formula & space group & system & functional & result \\
\hline
Cd2Zn2SeTe3 & P3m1 & - & PBE0-1/3 & calculated energy band gap 2.14 eV \\
Mg4PdIn & I422 & - & HSE06 & E$_{form}$ -0.33 eV per atom \\
AlB2-type Zn$_{2}$Sc & - & neutral Sc vacancy defect ($\mathrm{v_{Sc}}$), in the scandium-rich limit, using a cell of 36 atoms & MACE-MPA-0 (machine-learned potential) & formation enthalpy 2.34 eV \\
UKBS$_{4}$ & P2$_{1}$/m, No. 11 & - & r²SCAN & density of states effective mass for electrons 3.4 m_0; 300 K effective density of conduction-band states N$_{C}$ 1.6e+20 cm⁻³; separation between the lowest conduction band and the next one of the same spin 0.10 eV; energy separation to the opposite-spin conduction band minimum 0.86 eV; hole effective mass m$_{p}$* 8.3 m_0; hole DOS effective mass 8.3 m_0 \\
Co$_{3}$Ge & Cmcm, No. 63 & - & r²SCAN with spin–orbit coupling & net spin magnetization 1.09 T \\
CoYSrO$_{4}$ & C2, No. 5 & - & r²SCAN+U & main component V$_{zz}$ of the EFG tensor at Sr -4.53 ×10²¹ V/m²; (V$_{xx}$ − V$_{yy}$)/V$_{zz}$ at the Sr site 0.24; absolute value of the nuclear quadrupole coupling constant of strontium 33.4 MHz; highest ν$_{NQR}$(Sr) 5.54 MHz; main component V$_{zz}$ of the EFG tensor at Y -6.88 ×10²¹ V/m²; (V$_{xx}$ − V$_{yy}$)/V$_{zz}$ at the Y site 0.29 \\
Sr2In3Al & Cm & - & r²SCAN & Sr-4d N(E$_{F}$) per eV per Sr atom 0.24; In-5s N(E$_{F}$) per eV per In atom 0.048; In-5p N(E$_{F}$) per eV per In atom 0.18; Al-3p N(E$_{F}$) per eV per Al atom 0.21 \\
Al$_{2}$Ga$_{2}$Sr & I4/mmm, No. 139 & - & r²SCAN & plasma frequency ω$_{p}$ 4.92 eV; RMS Fermi velocity 9.09 ×10⁵ m/s; ρλ 20.2 ×10⁻¹⁶ Ω m²; minimum unscreened plasma frequency 2.94 eV; max. plasma freq. 5.65 eV; ρ × λ (best axis) 16.1 ×10⁻¹⁶ Ω m² \\
In$_{5}$PSb$_{4}$ & R3m, No. 160 & - & PBEsol & volume per atom 32.6 Å^3/atom \\
Ca$_{2}$GeP$_{2}$ & Cmc2$_{1}$, No. 36 & - & r²SCAN & density of states effective mass for electrons 0.87 m_0; 300 K effective density of conduction-band states N$_{C}$ 2e+19 cm⁻³; energy separation between the two lowest conduction bands 0.00 eV; hole effective mass m$_{p}$* 0.31 m_0; hole DOS effective mass 0.53 m_0; effective density of states at the valence band edge at 300 K 9.6e+18 cm⁻³ \\
Fe$_{4}$ScP$_{2}$ & P4$_{2}$/mnm, No. 136 & - & r²SCAN & Bader partial charge averaged over Sc sites 1.61 e; Bader partial charge averaged over Fe sites 0.25 e; Bader partial charge averaged over P sites -1.31 e \\
IrNb$_{3}$P$_{6}$O$_{24}$ & R3, No. 146 & - & r²SCAN & largest electro-optic tensor element r$_{ij}$ 10.4 pm/V; max. electro-optic FOM (n³r) 76.3 pm/V; maximum electro-optic figure of merit n³r/ε (ε along the field) 6.98 pm/V \\